{"formula": "Cr2Ti3SbP6O24", "sg": "P1", "xc": "r2SCAN+U", "300 K effective density of valence-band states NV [cm⁻³]": 1.5e+21, "splitting between the top valence band and the next same-spin band [eV]": 0.73, "E_VBM − E_VBM(opposite spin) [eV]": 0.01}
{"formula": "CuIr2Sn2", "sg": "C2/m", "xc": "optPBE-vdW", "DOS near EF (about ±0.4 eV) [states/eV per atom]": 0.535}
{"formula": "pyroxene-type iron metagermanate", "xc": "r2SCAN+U", "bulk-to-shear modulus ratio": 2.37, "longitudinal sound velocity vL [km/s]": 6.19, "transverse wave speed cT [km/s]": 3.22, "Debye sound velocity vD [km/s]": 3.60, "Debye characteristic temperature [K]": 475, "minimum lattice thermal conductivity [W/(m K)]": 1.4}
{"formula": "Hf2Al2Ca2O9", "sg": "Pbcn", "case": "Hf-on-Ca antisite (Hf_Ca)", "xc": "r2SCAN with HSE06 band edges", "number of unpaired electrons per defect of charge +2": 0.00, "number of unpaired electrons per defect of charge +1": 1, "number of unpaired electrons per defect of charge 0": 0.00, "number of unpaired electrons per defect of charge -1": 1, "number of unpaired electrons per defect of charge -2": 0.00}